We ran AK13 on ilmenite-type ZnGeO₃ (+1.5% shear strain between [0001] and [1-100]) (remark: doubtful) and found that its orientationally averaged effective hole mass (harmonic average) is 2.334 mₑ.
When Zn₃Se₂Te [Imm2] is calculated with PBEsol, the orientationally averaged effective hole mass (harmonic average) is 0.204 mₑ, the Hill shear modulus is 27.06 GPa, the Young's modulus (Voigt–Reuss–Hill average) is 70.46 GPa, the VRH Poisson's ratio is 0.302 and the speed of sound (longitudinal, polycrystalline) is 4.155 km s⁻¹.
We ran rVV10 on tetragonal CHN [I4mm] (at 2 GPa) (remark: doubtful) and found that its orientationally averaged effective hole mass (harmonic average) is 2.177 mₑ.
We ran optB88-vdW on CsLiCdTe₂ [I4̄m2] and found that its orientationally averaged effective hole mass (harmonic average) is 0.469 mₑ.
We ran LDA on BeZnTe2 [Pm] (Pm order with 58% unlike pairs) and found that its orientationally averaged effective hole mass (harmonic average) is 0.336 mₑ.
We ran optB88-vdW on K₆OSe₂ [P3̄m1] and found that its orientationally averaged effective hole mass (harmonic average) is 1.353 mₑ.
We ran PBEsol on Cs₂PdF₃I [Amm2] (remark: doubtful) and found that its orientationally averaged effective hole mass (harmonic average) is 1.231 mₑ.
When CO₂ [Pnma] is calculated with r2SCAN+D3(BJ), the orientationally averaged effective hole mass (harmonic average) is 3.675 mₑ.
We ran rVV10 on CH3F2NOS [P-1] (remark: doubtful) and found that its orientationally averaged effective hole mass (harmonic average) is 5.762 mₑ.
When TlHgF₃ [Pm3̄m] is calculated with mBJ+SOC (remark: doubtful), the orientationally averaged effective hole mass (harmonic average) is 0.948 mₑ.
We ran r2SCAN on KGeO₂H [Cmcm] (remark: doubtful) and found that its orientationally averaged effective hole mass (harmonic average) is 1.813 mₑ.
We ran LAK on Be₈CoIrAl₂ [P4̄m2] (+1% uniaxial strain along [100], other dimensions held) and found that its orientationally averaged effective hole mass (harmonic average) is 0.295 mₑ.